Calculated properties

1. Sn4Sb2Te (space group R-3m, no. 166): r²SCAN density 6.59 g/cm³, energy above competing phases 37 meV/atom, cohesive energy 2.94 eV/atom, states at Fermi level 0.19 per eV per atom
2. Mg2TaAl5 (space group I4/mmm, no. 139): r²SCAN field gradient Vzz (Mg) -0.18 ×10²¹ V/m², field gradient's asymmetry (Mg) 0.00, quadrupole coupling size (Mg) 0.875 MHz, highest NQR line (Mg) 0.262 MHz, field gradient Vzz (Ta) -14.8 ×10²¹ V/m², field gradient's asymmetry (Ta) 0.00
3. Mo2Pt9Zn (space group P4/mmm, no. 123): r²SCAN field gradient Vzz (Mo) -0.89 ×10²¹ V/m², field gradient's asymmetry (Mo) 0.00, quadrupole coupling size (Mo) 0.474 MHz, highest NQR line (Mo) 0.142 MHz, field gradient Vzz (Zn) 0.84 ×10²¹ V/m², field gradient's asymmetry (Zn) 0.00
4. K2SnAsH (space group P21/m, no. 11): r2SCAN+rVV10 electron density of states mass 0.46 m_e, effective density of conduction states at 300 K 7.9e+18 per cm³, distance to the next conduction band 0.25 eV, hole mass 0.64 m_e, hole density of states mass 0.86 m_e, effective density of valence states at 300 K 2e+19 per cm³
5. BaB2C2 (space group I4/mcm, no. 140), 300 K: r²SCAN lattice thermal conductivity (a) 42 W/(m K), lattice thermal conductivity (b) 42 W/(m K), lattice thermal conductivity (c) 17 W/(m K)
6. HgNO3I (space group Pnma, no. 62), two-dimensional structure, 2 monolayers: MACE-MPA-0+D3(BJ) (machine-learned potential) cleavage energy 0.30 J/m2
7. junction between LaAl0.5In0.5O3 and Ba0.5Pb0.5Sn0.25Ti0.75O3 (substrate: SrTiO3(001)): a dielectric-dependent hybrid with spin–orbit coupling (remark: this method failed a lab check: barrier for electrons) electron barrier from the first layer into the second -2.709 eV
8. PbLa2S4 (space group I-42d, no. 122): r²SCAN energy above hull 14 meV/atom, cohesive energy 5.19 eV/atom, density 5.95 g/cm³, formation energy with spin-orbit coupling -1.936 eV/atom